First-principles data

a-O0.6667Te0.3333, interstitial N atom (N_i), mean over sites; HSE06 (remark: this method failed its lab check; a learned potential made the glass); (+/3-) transition level above the valence band 1.86 eV; (+/3-) transition level below the conduction band 2.06 eV
Sr4SnO6 (R-3c, No. 167), at 600 K; r²SCAN; size of cubic forces relative to harmonic forces in per cent for classical thermal motion 23; Γ_4ph as a percentage of Γ_total for heat-carrying phonons 14; wave-like tunneling share of κL in percent 28
Mn2C (I4/mcm, No. 140); r²SCAN; near-EF spin polarization 16.77 %; max. atomic spin moment ms 2.736 μB
Sc5Cu4Au (P4/mmm, No. 123); r²SCAN; ρλ figure of merit along the worst transport axis 16.4 ×10⁻¹⁶ Ω m²
MnGeI4 (C2/m, No. 12); r2SCAN + spin-orbit coupling; μ_orb of Mn (spins ∥ b) 0.020 μB
Pd3SnO8 (P2, No. 3); r2SCAN's bands fitted to HSE06's (with spin-orbit coupling); HSE06+SOC band gap of the bands used 1.50 eV
Ge substituting for Ga at the Pt(001)/GaAs(001) interface, 1.56×10¹⁴ per cm²; r²SCAN (remark: an idealized interface; this method failed its lab check on Si and Ge); n-type SBH modulation by the interfacial dopant, relative to the undoped contact 0.01 eV
V2MnFe (P4/mmm, No. 123); r²SCAN; modulus of rigidity 96.0 GPa; modulus of elasticity 223 GPa; Poisson's ratio (μ) 0.16; calculated density 6.66 g/cm^3; bulk modulus B 111 GPa; universal anisotropy 0.00
Mg2CrF6 (P42/mnm, No. 136); r2SCAN+U; site-resolved magnetic moment (Cr) 3.17 μB
BaBOF3 (P21/c, No. 14), at 300 K; r²SCAN; median group velocity vg of the heat carriers in the direction of maximum thermal conductivity 2.1 km/s; median lifetime of phonons carrying heat along the best-conducting direction 1.5 ps
O3-NaTiS2 (R-3m, No. 166); r2SCAN + spin-orbit coupling; orbital moment per Ti atom (M ∥ a) -0.017 μB
Cu2CdSnTe3S (Cm, No. 8); HISS; V/N 27.7 Å³ per atom
a-SiBOxNy (Si:B = 94:6, O:N = 24:76); r²SCAN (remark: a learned potential made the glass); εs 7.720
Al29W71 metallic glass; r²SCAN (remark: a learned potential made the glass; some cells are partly ordered); electrical resistivity at room temperature from the Kubo-Greenwood formula 176 μΩ-cm
Im-3m Cs (100)/Fm-3m MgO (100); r2SCAN+rVV10 (remark: this method failed a lab check: work of separation); work of separation per unit area 0.173 J/m2
matlockite-type LaOCl; B3LYP; lattice constant a 4.165 Å; c 7.060 Å [lab value: a = 4.11, c = 6.87 Å (PbFCl type)]
PbZnO2(OH)2 (P21/c, No. 14); HSE06; computed VBM–CBM gap 1.81 eV
HfZr3W8 (R3m, No. 160); r²SCAN; interband imaginary permittivity ε″ at 0.5 eV 17; interband imaginary permittivity ε″ at 0.75 eV 23; interband imaginary permittivity ε″ at 1 eV 30; interband imaginary permittivity ε″ at 1.25 eV 31; interband imaginary permittivity ε″ at 1.5 eV 33; interband imaginary permittivity ε″ at 2 eV 32
ZrTe (P4/nmm); r²SCAN; K0 41 GPa
ZrAl2B6 (R-3m); PBEsol; K0 202 GPa
Y6PtTe3S2 (C2/m, No. 12); r2SCAN+rVV10; Y 4d PDOS per atom integrated over occupied states 2.1; band center ε_4d − EF of occupied Y states -3.15 eV; Pt 5d PDOS per atom integrated over occupied states 8.8; band center ε_5d − EF of occupied Pt states -3.84 eV; Te 5s PDOS per atom integrated over occupied states 1.6; band center ε_5s − EF of occupied Te states -12.48 eV
Li2SrCeF8 (I-4); r²SCAN; single-crystal elastic constant C11 94.5 GPa; single-crystal elastic constant C12 48.5 GPa; single-crystal elastic constant C13 53.7 GPa; single-crystal elastic constant C33 127 GPa; single-crystal elastic constant C44 28.7 GPa; single-crystal elastic constant C66 23.1 GPa
Zn2VIO7 (Pc); r2SCAN + spin-orbit coupling; valence-band spin splitting Δv 0.00 meV; spin-orbit-induced spin splitting in the conduction band 11 meV; conduction-band spin-splitting constant α 0.11 eV Å
CaNi2Zn2 (I4/mmm); r²SCAN; nearest-neighbour Ni–Zn distance 2.39 Å; nearest-neighbour Ca–Zn distance 3.05 Å
BaLaPt2Zn2 (P-3m1, No. 164); r²SCAN; lightness in the CIE L*a*b* color space 79; color coordinate a* 2; color parameter b* 16; CIELAB chroma 16
Ta4N5 (I4/m, No. 87); LDA; K0 330 GPa
HfMoSi (Pnma, No. 62); r²SCAN; compressive thermal stress along a per unit temperature rise in a fixed cell at room temperature 3.7 MPa/K; compressive thermal stress along b per unit temperature rise in a fixed cell at room temperature 3.5 MPa/K; thermal pressure coefficient along the c axis at room temperature 3.5 MPa/K
Bi2Cu2O2SeS (P4mm); r²SCAN; mean onsite force constant of the bismuth atoms 132 N/m; mean onsite force constant of the copper atoms 39 N/m; mean onsite force constant of the oxygen atoms 125 N/m; mean onsite force constant of the selenium atoms 82 N/m; mean onsite force constant of the sulfur atoms 97 N/m
Zr2Ni2Sn (110) (P4/mbm, No. 127), outermost layer 2 Sn, subsurface Zr and, on the other side, outermost layer Zr, subsurface Ni; r²SCAN; average surface energy 1.84 J/m2; tensile surface stress averaged over both faces and all in-plane directions 1.6 N/m
Sn2Si3C3 (Pm, No. 6), -0.5% biaxial strain in the (100) plane; PET-MAD-S 1.6 (machine-learned potential); lowest zone-center optical phonon frequency (negative if imaginary) 57.40 cm⁻¹
ZnGeF4 (P-1, No. 2); r2SCAN+rVV10 and r2SCAN; position of the strongest infrared absorption band 400 cm⁻¹; infrared intensity IIR of the strongest IR-active phonon 257 km/mol; total integrated IR intensity 1640 km/mol; highest LO frequency of the IR-active modes 604 cm⁻¹
CsCl-type VMn; r²SCAN; plasma energy 4.74 eV; root mean square (RMS) electron velocity on the Fermi surface 4.14 ×10⁵ m/s; product of resistivity and mean free path 10.3 ×10⁻¹⁶ Ω m²; spin polarization of the current 43 %